Simulation summary

- LiSr<sub>2</sub>AgO<sub>4</sub> (P4/mmm, no. 123): r²SCAN unit-cell volume 110.7 Å³, number of formula units Z 1
- ScNi<sub>2</sub> (Fd-3m, no. 227): B3LYP unit-cell volume 331.9 Å³, number of formula units Z 8
- Ca<sub>6</sub>Mg<sub>2</sub>O (Fm-3m, no. 225): r²SCAN unit-cell volume (36 atoms) 1077 Å³
- RbNbB<sub>2</sub>O<sub>6</sub> (Pmn2<sub>1</sub>, no. 31): r²SCAN unit-cell volume (20 atoms) 281.4 Å³, volume per atom 14.07 Å³
- CaAg2Se4 (I41/a): LDA unit-cell volume (Z = 4) 646.1 Å³
- PtBi<sub>2</sub> (P31m, no. 157): r2SCAN+D4 unit-cell volume (Z = 3) 235.4 Å³
- Hf<sub>2</sub>TiN<sub>3</sub> (C2/m, no. 12): GGA-PBEsol unit-cell volume 257.9 Å³, number of formula units Z 4
- InAlN2 (P3m1): PW91 unit-cell volume (4 atoms) 53.74 Å³, volume per atom 13.44 Å³
- TiMgGe3O9 (R-3): r²SCAN unit-cell volume (hexagonal axes, 84 atoms) 808.1 Å³, volume per atom 9.620 Å³
- CuGaSi2As4 (I-42m): r2SCAN+rVV10 unit-cell volume (16 atoms) 333.4 Å³
- CrO<sub>2</sub> (R3m, no. 160): rev-vdW-DF2 unit-cell volume (hexagonal axes, Z = 3) 86.38 Å³, volume per atom 9.598 Å³
- UTm2Cs2Se6 (C2/m): r2SCAN+rVV10 unit-cell volume 743.2 Å³, number of atoms in the cell 22
- PtTeBr2 (P21/m): r2SCAN+rVV10 unit-cell volume 228.9 Å³, number of formula units Z 2
- Na2Au (I4/mcm): PBEsol+D3(BJ) unit-cell volume 272.6 Å³, number of atoms in the cell 12
- Cs<sub>2</sub>Rh<sub>2</sub>Cd<sub>4</sub>Br (P4/mmm, no. 123): r²SCAN unit-cell volume 272.9 Å³, number of formula units Z 1
- KCuAl<sub>2</sub>Te<sub>4</sub> (C2/c, no. 15): r²SCAN unit-cell volume (128 atoms) 4407 Å³
- CoNiSn<sub>2</sub> (Pmma, no. 51): GGA-PBEsol unit-cell volume 133.2 Å³, number of formula units Z 2
- In<sub>2</sub>Al<sub>3</sub>Ga<sub>3</sub>As<sub>8</sub> (C2, no. 5): r²SCAN unit-cell volume 773.2 Å³, number of atoms in the cell 32
- Y2FeCrO6 (P21/c): r²SCAN unit-cell volume 221.4 Å³, number of atoms in the cell 20, volume per atom 11.07 Å³
- SnSi<sub>5</sub>GeC<sub>5</sub> (Pm, no. 6): PET-MAD-S 1.6 (machine-learned potential) unit-cell volume 151.9 Å³, number of atoms in the cell 12
- InGaAs<sub>2</sub> (P4/mmm, no. 123): SevenNet-0 (machine-learned potential) unit-cell volume 91.74 Å³, number of atoms in the cell 4, volume per atom 22.93 Å³
- OsAl2B2 (P4/mbm): HSE unit-cell volume 103.3 Å³, number of atoms in the cell 10
- LaMgGe (P4/nmm): r²SCAN unit-cell volume 149.0 Å³, number of atoms in the cell 6, volume per atom 24.84 Å³
- Ir<sub>5</sub>Rh<sub>4</sub> (I4/mmm, no. 139): r²SCAN unit-cell volume (18 atoms) 251.5 Å³, volume per atom 13.97 Å³
- AgCoF<sub>3</sub> (Imma, no. 74): r2SCAN+U unit-cell volume (Z = 4) 251.2 Å³
- Fr3HBrF (C2/m): GGA-PBEsol unit-cell volume 891.0 Å³, number of formula units Z 4
- CaEr2Te4 (P2/m): r2SCAN+rVV10 unit-cell volume (7 atoms) 235.2 Å³, volume per atom 33.60 Å³
- CSi<sub>5</sub> (C2/m, no. 12): PET-OMat-S (machine-learned potential) unit-cell volume (Z = 4) 398.1 Å³, volume per atom 16.59 Å³
- YB3O6 (Ibam): r²SCAN unit-cell volume (Z = 4) 391.6 Å³, volume per atom 9.790 Å³
- LiAuBr<sub>2</sub> (R-3m, no. 166): mBEEF unit-cell volume (hexagonal axes) 329.0 Å³, number of formula units Z 3, volume per atom 27.42 Å³
- Hf<sub>3</sub>Zr<sub>3</sub>CoIn<sub>2</sub> (P-62m, no. 189): r²SCAN unit-cell volume 190.9 Å³, number of atoms in the cell 9
- HfGeN2O (I4mm): r²SCAN unit-cell volume 152.1 Å³, number of formula units Z 2